Computed values

| Crystal | Space group | Method | Result |
|---|---|---|---|
| LaHfNbO6 | P-31c | DFT-r2SCAN | elastic constant C11 277 GPa; elastic constant C12 141 GPa; elastic constant C13 94.5 GPa; elastic constant C33 151 GPa; elastic constant C44 54.7 GPa; elastic constant C15 21.0 GPa |
| K2CdP2O7 | C2/c | DFT-r2SCAN | elastic constant C11 112 GPa; elastic constant C12 48.3 GPa; elastic constant C13 37.7 GPa; elastic constant C22 105 GPa; elastic constant C23 25.9 GPa; elastic constant C33 102 GPa |
| BaCoRuAs2 | I-4m2 | DFT-r2SCAN | elastic constant C11 173 GPa; elastic constant C12 56.5 GPa; elastic constant C13 56.7 GPa; elastic constant C33 110 GPa; elastic constant C44 39.3 GPa; elastic constant C66 74.7 GPa |
| Sr4PtZr3O12 | P-1 | DFT-r2SCAN | elastic constant C45 -0.5 GPa; elastic constant C46 3.0 GPa; elastic constant C56 2.7 GPa |
| filled skutterudite LaRu4As12 | Im-3 | DFT-r2SCAN | elastic constant C11 258 GPa; elastic constant C12 75.8 GPa; elastic constant C44 76.5 GPa |
| Y2IrAl4Ge2 | I4/mmm | DFT-r2SCAN | elastic constant C11 210 GPa; elastic constant C12 40.0 GPa; elastic constant C13 51.3 GPa; elastic constant C33 207 GPa; elastic constant C44 59.8 GPa; elastic constant C66 57.1 GPa |
| Mg2Ir2Ga | P4/mbm | DFT-r2SCAN | elastic constant C11 245 GPa; elastic constant C12 178 GPa; elastic constant C13 55.3 GPa; elastic constant C33 186 GPa; elastic constant C44 46.8 GPa; elastic constant C66 89.7 GPa |
| Cu5Sn2S7 | C2 | DFT-r2SCAN | elastic constant C11 118 GPa; elastic constant C12 65.7 GPa; elastic constant C13 51.6 GPa; elastic constant C22 101 GPa; elastic constant C23 68.0 GPa; elastic constant C33 114 GPa |
| MgFeSi2O6 | C2/c | r²SCAN+U | elastic constant C11 205 GPa; elastic constant C12 91.8 GPa; elastic constant C13 95.9 GPa; elastic constant C22 162 GPa; elastic constant C23 79.2 GPa; elastic constant C33 221 GPa |
| Sc2BiTe | Pbcm | r²SCAN+rVV10 | elastic constant C11 103 GPa; elastic constant C12 39.1 GPa; elastic constant C13 50.8 GPa; elastic constant C22 102 GPa; elastic constant C23 51.4 GPa; elastic constant C33 119 GPa |
| Ti2Pd3Cu2 | C2/m | DFT-r2SCAN | elastic constant C46 1.8 GPa |
| AgAu5Sb | P4/mmm | DFT-r2SCAN | elastic constant C11 127 GPa; elastic constant C12 100 GPa; elastic constant C13 106 GPa; elastic constant C33 131 GPa; elastic constant C44 24.8 GPa; elastic constant C66 24.1 GPa |
| Ba4InIrO8 | Cmmm | DFT-r2SCAN | elastic constant C44 36.0 GPa; elastic constant C55 67.0 GPa; elastic constant C66 39.5 GPa |
| Ni9AlGe2 | P4/mmm | DFT-r2SCAN | elastic constant C11 311 GPa; elastic constant C12 159 GPa; elastic constant C13 161 GPa; elastic constant C33 309 GPa; elastic constant C44 126 GPa; elastic constant C66 129 GPa |
| Sr2HoMoO6 | P2_1/c | r²SCAN+U | elastic constant C11 233 GPa; elastic constant C12 128 GPa; elastic constant C13 98.1 GPa; elastic constant C22 228 GPa; elastic constant C23 85.8 GPa; elastic constant C33 266 GPa |
| C3H5KO4 | P2_1/c | r²SCAN+rVV10 | elastic constant C46 0.4 GPa |